{"compound": "Hf₂TiO₆", "space_group": "P4₂/mnm", "method": "r2SCAN meta-GGA", "volume of the conventional unit cell [Å³]": 212.4, "number of atoms in the cell": 18}
{"compound": "TiMoRu₆", "space_group": "P4/mmm", "method": "PET-OMat-S (machine-learned potential)", "unit cell volume [Å³]": 114.3, "number of atoms in the cell": 8}
{"compound": "GaBP2", "space_group": "P3m1", "method": "PET-OMAD-S (machine-learned potential)", "unit cell volume [Å³]": 62.04, "number of formula units Z": 1}
{"compound": "Ga2AlP3", "space_group": "I-4m2", "method": "rSCAN", "volume of the conventional unit cell (12 atoms) [Å³]": 243.6}